First-principles data

r2SCAN+rVV10 gives Pm-3m CsPbBr3(100) on R-3m Ba2NF(10-14) an interface separation energy of 0.96 J/m^2, a shortest interfacial contact distance of 2.15 Å and an interface dipole barrier of 1.98 eV.
r2SCAN+rVV10 predicts that the CsCl-type SmRh(110)/rhombohedral RbDyO2(10-14) interface (remark: this method failed a lab check: work of separation) has an interface separation energy of 1.19 J/m^2.
r2SCAN+rVV10 predicts that the rock-salt LiI(110)/TiO2(101) (I41/amd) interface has an interface separation energy of 0.449 J/m^2, a shortest interfacial contact distance of 1.95 Å and an interface dipole barrier of 0.266 eV.
r2SCAN+rVV10 gives the monoclinic TaSb2(20-1)/rhombohedral CaGa2As2(10-14) interface (remark: this method failed a lab check: work of separation) an interface separation energy of 0.754 J/m^2.
r2SCAN+rVV10 predicts that the tetragonal InGaP2(100) [zincblende (110)]/cubic PbS(100) interface has an interface separation energy of 0.46 J/m^2, a shortest interfacial contact distance of 2.74 Å and an interface dipole barrier of 0.93 eV.
r2SCAN+rVV10 predicts that the rhombohedral Bi(01-15)/monoclinic MgGeO3(110) interface (remark: this method failed a lab check: work of separation) has an interface separation energy of 0.343 J/m^2.
r2SCAN+rVV10 gives the bcc Ta(110)/orthorhombic GeS(100) interface (remark: this method failed a lab check: work of separation) an interface separation energy of 3.23 J/m^2.
r2SCAN+rVV10 predicts that the trigonal CaCd2As2(0001)/hexagonal MoSe2(0001) interface has an interface separation energy of 0.432 J/m^2, a shortest interfacial contact distance of 2.91 Å and an interface dipole barrier of -0.120 eV.
r2SCAN+rVV10 gives the L10 NbIr(101)/hexagonal C(0001) interface an interface separation energy of 0.82 J/m^2, a shortest interfacial contact distance of 2.35 Å and a contact potential difference Φ(NbIr) − Φ(C) of 0.13 eV.
r2SCAN+rVV10 predicts that the bcc Mo(111)/rhombohedral Ti2O3(0001) interface has an interface separation energy of 2.79 J/m^2, a shortest interfacial contact distance of 2.15 Å and a contact potential difference Φ(Mo) − Φ(Ti2O3) of 0.483 eV.
r2SCAN+rVV10 gives the cubic BaSnO3(100)/cubic GaAs(100) interface, lattice match 2 an interface separation energy of 1.38 J/m^2, a shortest interfacial contact distance of 1.87 Å and an interface dipole barrier of 0.168 eV.
r2SCAN+rVV10 gives the cubic MgPd(100)/monoclinic HfZrO4(001) [ferroelectric hafnia (100)] interface (remark: this method failed a lab check: work of separation) an interface separation energy of 1.31 J/m^2.
r2SCAN+rVV10 predicts that the hexagonal MgB2(10-10)/tetragonal PtS(100) interface (remark: this method failed a lab check: work of separation) has an interface separation energy of 3.07 J/m^2.
r2SCAN+rVV10 predicts that the orthorhombic VB(010)/cubic V3Sb(100) interface has an interface separation energy of 4.80 J/m^2, a shortest interfacial contact distance of 2.23 Å and a contact potential difference Φ(VB) − Φ(V3Sb) of 0.0423 eV.
r2SCAN+rVV10 gives Rh(001) on top of Ti-ended PbTiO3(100) (remark: this method failed a lab check: a work of adhesion's change between two substrates) a work of interfacial separation per unit area of 1.86 J/m^2, an adhesion work (no more than twice the surface energy of the metal) of 1.86 J/m^2 and a wetting angle θ of 113 degrees.
r2SCAN+rVV10 gives the rutile RuO2(110)/cubic MgSe(100) interface (remark: this method failed a lab check: work of separation) an interface separation energy of 1.00 J/m^2.